formula, symmetry, system, theory, result
tetragonal MgHfN2, "I4_1/amd, #141", -, "AMSET without the carriers' screening of phonons (r²SCAN's bands fitted to HSE06's, with spin-orbit coupling)", "fraction of hole scattering due to polar phonons in the pure crystal at 600 K 98 %; ratio of the maximum p-type power factor along the best axis to the worst-axis power factor at the same carrier concentration (AMSET, 600 K) 1.3; maximum p-type power factor along the best axis at 600 K from AMSET 8.3 μW/(cm K²); p-type conductivity at p = 10¹⁹ cm⁻³ and 600 K (AMSET) 34 S/cm; AMSET carrier mobility at a p-type doping level of 10¹⁹ cm⁻³ and T = 600 K 21 cm²/(V s)"
tetragonal AgMg2GaS4, "I-42m, #121", -, "AMSET without the carriers' screening of phonons (r²SCAN's bands fitted to HSE06's, with spin-orbit coupling)", "fraction of hole scattering due to polar phonons in the pure crystal at 600 K 92 %; ratio of the maximum p-type power factor along the best axis to the worst-axis power factor at the same carrier concentration (AMSET, 600 K) 2.7; maximum p-type power factor along the best axis at 600 K from AMSET 6.6 μW/(cm K²); p-type conductivity at p = 10¹⁹ cm⁻³ and 600 K (AMSET) 1 S/cm; AMSET carrier mobility at a p-type doping level of 10¹⁹ cm⁻³ and T = 600 K 1 cm²/(V s)"
tetragonal Ga4GeSb2Se, "I-42m, #121", -, "AMSET without the carriers' screening of phonons (r²SCAN's bands fitted to HSE06's, with spin-orbit coupling)", "fraction of hole scattering due to polar phonons in the pure crystal at 600 K 85 %; ratio of the maximum p-type power factor along the best axis to the worst-axis power factor at the same carrier concentration (AMSET, 600 K) 1.1; maximum p-type power factor along the best axis at 600 K from AMSET 35.0 μW/(cm K²); p-type conductivity at p = 10¹⁹ cm⁻³ and 600 K (AMSET) 154 S/cm; AMSET carrier mobility at a p-type doping level of 10¹⁹ cm⁻³ and T = 600 K 96 cm²/(V s)"
orthorhombic potassium tetrabromoindate, "Pnna, #52", -, "AMSET without the carriers' screening of phonons (r²SCAN's bands fitted to HSE06's, with spin-orbit coupling)", "fraction of hole scattering due to polar phonons in the pure crystal at 600 K 98 %; ratio of the maximum p-type power factor along the best axis to the worst-axis power factor at the same carrier concentration (AMSET, 600 K) 4.3; maximum p-type power factor along the best axis at 600 K from AMSET 0.5 μW/(cm K²); p-type conductivity at p = 10¹⁹ cm⁻³ and 600 K (AMSET) 0.00 S/cm; AMSET carrier mobility at a p-type doping level of 10¹⁹ cm⁻³ and T = 600 K 0.0 cm²/(V s)"
BiScS3, R3c, -, "AMSET without the carriers' screening of phonons (r²SCAN's bands fitted to HSE06's, with spin-orbit coupling)", "fraction of hole scattering due to polar phonons in the pure crystal at 600 K 98 %; ratio of the maximum p-type power factor along the best axis to the worst-axis power factor at the same carrier concentration (AMSET, 600 K) 1.7; maximum p-type power factor along the best axis at 600 K from AMSET 9.8 μW/(cm K²); p-type conductivity at p = 10¹⁹ cm⁻³ and 600 K (AMSET) 8 S/cm; AMSET carrier mobility at a p-type doping level of 10¹⁹ cm⁻³ and T = 600 K 5 cm²/(V s)"
Li2ZnGeTe4, I-4, -, "AMSET without the carriers' screening of phonons (r²SCAN's bands fitted to HSE06's, with spin-orbit coupling)", "fraction of hole scattering due to polar phonons in the pure crystal at 600 K 93 %; ratio of the maximum p-type power factor along the best axis to the worst-axis power factor at the same carrier concentration (AMSET, 600 K) 1.1; maximum p-type power factor along the best axis at 600 K from AMSET 13.0 μW/(cm K²); p-type conductivity at p = 10¹⁹ cm⁻³ and 600 K (AMSET) 36 S/cm; AMSET carrier mobility at a p-type doping level of 10¹⁹ cm⁻³ and T = 600 K 23 cm²/(V s)"
stannite Cu2ZnSiTe4, "I-42m, #121", -, "AMSET without the carriers' screening of phonons (r²SCAN's bands fitted to HSE06's, with spin-orbit coupling)", "fraction of hole scattering due to polar phonons in the pure crystal at 600 K 90 %; ratio of the maximum p-type power factor along the best axis to the worst-axis power factor at the same carrier concentration (AMSET, 600 K) 1.0; maximum p-type power factor along the best axis at 600 K from AMSET 30.4 μW/(cm K²); p-type conductivity at p = 10¹⁹ cm⁻³ and 600 K (AMSET) 140 S/cm; AMSET carrier mobility at a p-type doping level of 10¹⁹ cm⁻³ and T = 600 K 88 cm²/(V s)"
tetragonal digallium pentatelluride, "I4/m, #87", "temperature: 600, bands: hse06, carriers: holes, doping: 19", "AMSET without the carriers' screening of phonons (r²SCAN's bands fitted to HSE06's, with spin-orbit coupling)", fraction of hole scattering due to polar phonons in the pure crystal at 600 K 87 %; inverse hole lifetime due to polar phonons in the impurity-free crystal at 600 K 124.7 per ps; Seebeck coefficient calculated with AMSET at 600 K and a hole concentration of 10¹⁹ cm⁻³ 482 uV/K
rhombohedral sodium indate, "R-3m, #166", -, "AMSET without the carriers' screening of phonons (r²SCAN's bands fitted to HSE06's, with spin-orbit coupling)", "fraction of hole scattering due to polar phonons in the pure crystal at 600 K 92 %; ratio of the maximum p-type power factor along the best axis to the worst-axis power factor at the same carrier concentration (AMSET, 600 K) 7.4; maximum p-type power factor along the best axis at 600 K from AMSET 11.4 μW/(cm K²); p-type conductivity at p = 10¹⁹ cm⁻³ and 600 K (AMSET) 1 S/cm; AMSET carrier mobility at a p-type doping level of 10¹⁹ cm⁻³ and T = 600 K 1 cm²/(V s)"